formula  symmetry  theory  result
In<sub>4</sub>Te<sub>2</sub>SeS  Pm  LDA  cell volume V 244.3 Å³; number of atoms in the cell 8; volume per atom 30.53 Å³
indium gallium aluminum arsenide (InGaAlAs<sub>3</sub>)  Imm2  PET-MAD-S 1.6 (machine-learned potential)  cell volume V 295.6 Å³; number of atoms in the cell 12
intermetallic Y<sub>2</sub>Cu<sub>4</sub>Pb<sub>5</sub>  I4/mmm  HSE06  cell volume V (Z = 2) 502.9 Å³
yttrium palladium ruthenium oxide (YPdRuO<sub>5</sub>)  C2/c  r2SCAN  cell volume V (64 atoms) 852.5 Å³
rhombohedral As  -  revPBE+D3  cell volume V (hexagonal axes, 6 atoms) 120.5 Å³
alpha-Mg  -  PBEsol  cell volume V 45.02 Å³; number of atoms in the cell 2; volume per atom 22.51 Å³
La4Cu4O4SSe3  P4mm  r2SCAN  cell volume V 285.1 Å³; number of formula units Z 1
β-Mg<sub>2</sub>Si  -  PBEsol  cell volume V (12 atoms) 252.7 Å³; volume per atom 21.06 Å³
Ti3Ge  Pm-3n  SG4  cell volume V 124.3 Å³; number of atoms in the cell 8
YB2C2  P4/mbm  r2SCAN  cell volume V 102.0 Å³; number of atoms in the cell 10
GeCl<sub>2</sub>  Pnma  HSE06+D3  cell volume V (12 atoms) 378.5 Å³; volume per atom 31.54 Å³
intermetallic SrPdPt<sub>2</sub>Ga<sub>4</sub>  R-3m  r2SCAN  cell volume V (hexagonal axes, 24 atoms) 446.6 Å³